Nb2Pt3 [Immm], (001) surface, 7.1 Å film by r2SCAN meta-GGA -> ⟨dNN⟩ 2.779 Å, z_max − z_min of the slab's atomic positions 5.706 Å, shortest interatomic contact 2.774 Å
TiCo3 [I4/mmm] by DFT (PBEsol) (remark: doubtful) -> ⟨dNN⟩ 2.476 Å, unit-cell edge length c 14.17 Å
orthorhombic IrPdGe₂ (iridium palladium germanide) [Pmn2₁, No. 31], (010)-oriented surface, thickness t = 11.1 Å by r2SCAN meta-GGA -> ⟨dNN⟩ 2.473 Å, z_max − z_min of the slab's atomic positions 10.44 Å, shortest interatomic contact 2.392 Å
orthorhombic La₄In₅Se₁₃ (lanthanum indium selenide) [Pbam, No. 55], lattice parameters set to La₄In₅S₁₃ values by r2SCAN meta-GGA -> ⟨dNN⟩ 2.673 Å, average Se-site bond length (first coordination sphere) 2.796 Å
AlAs (aluminium arsenide), under biaxial strain of -3% in the (001) plane, other dimensions fixed by DFT (PBEsol) -> ⟨dNN⟩ 2.411 Å, shortest As nearest-neighbour distance 2.411 Å, longest As–neighbour distance in the first coordination sphere 2.411 Å
Hg5S2Se2Te [I-4m2], (100) surface, 4.3 Å film by r2SCAN meta-GGA -> ⟨dNN⟩ 2.564 Å, z_max − z_min of the slab's atomic positions 3.346 Å, shortest interatomic contact 2.479 Å
monoclinic Fe₂PdPtTe₈ (iron palladium platinum telluride) [C2/m, No. 12], (001) biaxial strain, ε = -1% by DFT (PBEsol) (remark: doubtful) -> ⟨dNN⟩ 2.571 Å, shortest Te nearest-neighbour distance 2.542 Å
delafossite copper indium oxide [R3̄m, No. 166], +1% uniaxial deformation along [0001], cell otherwise fixed by r2SCAN meta-GGA -> ⟨dNN⟩ 1.935 Å, shortest In nearest-neighbour distance 2.194 Å, longest In–neighbour distance in the first coordination sphere 2.194 Å
MgYAl4 [P-3m1], (10-10) surface, 9.5 Å film by r2SCAN meta-GGA -> ⟨dNN⟩ 2.821 Å, z_max − z_min of the slab's atomic positions 8.113 Å, shortest interatomic contact 2.610 Å
tetragonal intermetallic NbVRu₂ [P4/mmm, No. 123], (110)-oriented surface, thickness t = 6.2 Å by r2SCAN meta-GGA -> ⟨dNN⟩ 2.567 Å, z_max − z_min of the slab's atomic positions 4.188 Å, shortest interatomic contact 2.479 Å
rhombohedral Pb₂CdSn₂S₅ (lead cadmium tin sulfide) [R3̄m, No. 166], (112̄0)-oriented surface, thickness t = 4.1 Å by r2SCAN meta-GGA -> ⟨dNN⟩ 2.615 Å, z_max − z_min of the slab's atomic positions 2.318 Å, shortest interatomic contact 2.541 Å
tetragonal intermetallic CoNi₁₂Au₃ [P4/mmm, No. 123], lattice parameters set to CoNi₁₂Cu₃ values by r2SCAN meta-GGA -> ⟨dNN⟩ 2.428 Å, mean distance between the gold site and the 12 closest atoms 2.496 Å